ErSi on Si(001), with segregated Sb
functional: r2SCAN with HSE06 band edges
remark: this method failed its lab check; 4f levels left out
Schottky barrier Φ_n: 0.40 eV
Schottky barrier Φ_p: 0.72 eV

monolayer ZrS3 supported on Td-MoTe2
functional: r2SCAN+rVV10 with HSE06 band edges
remark: this method failed a lab check: a barrier's change between two contacts, against spectra
Schottky barrier Φ_n: 0.255 eV
Schottky barrier Φ_p: 1.77 eV

monolayer WSe2 supported on Tl(0001)
functional: r2SCAN+rVV10 with HSE06 band edges
remark: this method failed a lab check: a barrier's change between two contacts, against spectra
Schottky barrier Φ_n: 0.397 eV
Schottky barrier Φ_p: 1.352 eV

In in place of Si at the interface of MoSi2(110) on Si(001), 1.12×10¹⁴ per cm²
functional: HSE06 hybrid DFT
remark: an idealized interface; the same calculation in r2SCAN failed its lab check
electron Schottky barrier height: 0.85 eV
Schottky barrier height to p-type material, φ_Bp: 0.30 eV

C substituting for Si at the NiSi2(110)/Si(110) interface, 1.59×10¹⁴ per cm²
functional: HSE06 hybrid DFT
remark: another sort of site lies lower; an idealized interface; the same calculation in r2SCAN failed its lab check
electron Schottky barrier height: 0.51 eV
Schottky barrier height to p-type material, φ_Bp: 0.64 eV

P-6m2 WC(10-10) on Im-3 IrP3(100)
functional: r2SCAN+rVV10 with HSE06 band edges
remark: this method failed a lab check: a barrier's change between two metals on one substrate
Schottky barrier Φ_n: 0.93 eV
Schottky barrier Φ_p: -0.24 eV

tetragonal AgIn5Se8(001) contacted by cubic ZrIr3(110)
functional: r2SCAN+rVV10 with HSE06 band edges
remark: this method failed a lab check: a barrier's change between two metals on one substrate
Schottky barrier Φ_n: 0.511 eV
Schottky barrier Φ_p: 0.670 eV

orthorhombic YFeO3(001) contacted by tetragonal Mo2B(101)
functional: r2SCAN+rVV10 with HSE06 band edges
remark: this method failed a lab check: a barrier's change between two metals on one substrate
Schottky barrier Φ_n: 0.89 eV
Schottky barrier Φ_p: 2.74 eV

a-Y2O3/AlGaAs2
functional: r2SCAN with hybrid band edges
remark: a learned potential made the glass; this method failed its lab check
conduction-band offset ΔE_c (Y2O3 relative to AlGaAs2): 1.066 eV
valence-band offset ΔE_v (hole barrier): 2.662 eV

monolayer WS2 supported on Mo(100)
functional: r2SCAN+rVV10 with HSE06 band edges
remark: this method failed a lab check: a barrier's change between two contacts, against spectra
Schottky barrier Φ_n: 0.700 eV
Schottky barrier Φ_p: 1.37 eV

AlGaN2(0001) contacted by ZrPd3
functional: r2SCAN with HSE06 band edges
remark: this method failed its lab check
Schottky barrier Φ_n: 1.90 eV
Schottky barrier Φ_p: 2.28 eV

interface between Be(0001) and MgO(001)
functional: r2SCAN+rVV10 with HSE06 band edges
Schottky barrier Φ_n: 4.99 eV

rhombohedral YOF(0001) contacted by tetragonal TiAl(101)
functional: r2SCAN+rVV10 with HSE06 band edges
remark: this method failed a lab check: a barrier's change between two metals on one substrate
Schottky barrier Φ_n: 2.04 eV
Schottky barrier Φ_p: 4.62 eV

RhSi on Si(001), with segregated C
functional: r2SCAN with HSE06 band edges
remark: this method failed its lab check
Schottky barrier Φ_n: 0.73 eV
Schottky barrier Φ_p: 0.39 eV

cubic GeTe(100) contacted by cubic LaSe(100), fit 2
functional: r2SCAN+rVV10 with HSE06 band edges
remark: this method failed a lab check: a barrier's change between two metals on one substrate
Schottky barrier Φ_n: -0.0137 eV
Schottky barrier Φ_p: 0.295 eV

Cmcm ScGe2(010) on Pnma Ba3GeO(010)
functional: r2SCAN+rVV10 with HSE06 band edges
remark: this method failed a lab check: a barrier's change between two metals on one substrate
Schottky barrier Φ_n: 0.666 eV
Schottky barrier Φ_p: -0.0854 eV

AlGaSb2(110) contacted by Ti
functional: r2SCAN with HSE06 band edges
remark: this method failed a lab check: a barrier's change between two contacts on one III–V crystal; this method failed a lab check: a barrier's change between two nitrides or other such compounds on Si or Ge
Schottky barrier Φ_n: 0.37 eV
Schottky barrier Φ_p: 0.48 eV

Pt impurity at the Ti site of the TiSi(010)/Si(110) heterointerface, 1.59×10¹⁴ per cm²
functional: r2SCAN meta-GGA
remark: another sort of site lies lower; a nearly equal site gives another shift; an idealized interface; this method failed its lab check
electron Schottky barrier height: 0.26 eV
Schottky barrier height to p-type material, φ_Bp: 0.52 eV

interface between Ga(010) and B2O3(01−11)
functional: r2SCAN+rVV10 with HSE06 band edges
Schottky barrier Φ_n: 3.45 eV

cubic GeTe(110) contacted by cubic YB12(110)
functional: r2SCAN+rVV10 with HSE06 band edges
remark: this method failed a lab check: a barrier's change between two metals on one substrate
Schottky barrier Φ_n: 0.58 eV
Schottky barrier Φ_p: -0.30 eV

tetragonal BaWO4(001) contacted by hexagonal WC(10-10)
functional: r2SCAN+rVV10 with HSE06 band edges
remark: this method failed a lab check: a barrier's change between two metals on one substrate
Schottky barrier Φ_n: 3.40 eV
Schottky barrier Φ_p: 2.82 eV

Pmmn RuB2(110) on Pnma MoO3(100)
functional: r2SCAN+rVV10 with HSE06 band edges
remark: this method failed a lab check: a barrier's change between two metals on one substrate
Schottky barrier Φ_n: 0.199 eV
Schottky barrier Φ_p: 3.00 eV

trigonal CaMg2As2(0001) contacted by hexagonal NbSe2(0001)
functional: r2SCAN+rVV10 with HSE06 band edges
remark: this method failed a lab check: a barrier's change between two metals on one substrate
Schottky barrier Φ_n: 1.79 eV
Schottky barrier Φ_p: 0.05 eV

a-Sc0.5Y0.5O1.09N0.27/4H-SiC
functional: r2SCAN with hybrid band edges
remark: a learned potential made the glass; this method failed a lab check: barrier for electrons
conduction-band offset ΔE_c (Sc0.5Y0.5O1.09N0.27 relative to 4H-SiC): 0.0280 eV

tetragonal Ca4Sb2O(001) contacted by cubic HfMo2(100)
functional: r2SCAN+rVV10 with HSE06 band edges
remark: this method failed a lab check: a barrier's change between two metals on one substrate
Schottky barrier Φ_n: 0.45 eV
Schottky barrier Φ_p: 0.92 eV

c-BN(110) contacted by MnSi
functional: r2SCAN with HSE06 band edges
remark: this method failed its lab check
Schottky barrier Φ_n: 2.87 eV
Schottky barrier Φ_p: 2.92 eV

La5Si3 on Si(001)
functional: r2SCAN with HSE06 band edges
remark: this method failed its lab check
Schottky barrier Φ_n: 0.24 eV
Schottky barrier Φ_p: 0.88 eV

cubic MgS(100) contacted by hexagonal Pt2Si3(10-10)
functional: r2SCAN+rVV10 with HSE06 band edges
remark: this method failed a lab check: a barrier's change between two metals on one substrate
Schottky barrier Φ_n: 1.56 eV
Schottky barrier Φ_p: 2.27 eV

CdS(10-10) contacted by Ni2Si
functional: r2SCAN with HSE06 band edges
remark: this method failed a lab check: a barrier's change between two contacts on one III–V crystal; this method failed a lab check: a barrier's change between two nitrides or other such compounds on Si or Ge
Schottky barrier Φ_n: 0.361 eV
Schottky barrier Φ_p: 1.80 eV

monolayer WS2 on VTe2
functional: r2SCAN+rVV10 with HSE06 band edges
remark: this method failed a lab check: a barrier's change between two contacts, against spectra
Schottky barrier Φ_n: 1.046 eV
Schottky barrier Φ_p: 1.02 eV

ZnO(10-10) contacted by WNi4
functional: r2SCAN with HSE06 band edges
remark: this method failed its lab check
Schottky barrier Φ_n: -0.01 eV
Schottky barrier Φ_p: 2.51 eV

orthorhombic Zn2SnO4(010) [spinel (110)] contacted by hexagonal MoC(10-10)
functional: r2SCAN+rVV10 with HSE06 band edges
remark: this method failed a lab check: a barrier's change between two metals on one substrate
Schottky barrier Φ_n: 0.0728 eV
Schottky barrier Φ_p: 2.74 eV